Computed values

Pd₂In₃ in P3̄m1 was studied in MS2, where its mean atomic volume equals 19.6 Å³/atom.
RbNaTiO₃ in C2/c was studied in r2SCAN+rVV10, where its shear modulus equals 22.7 GPa and its E-modulus equals 61.6 GPa.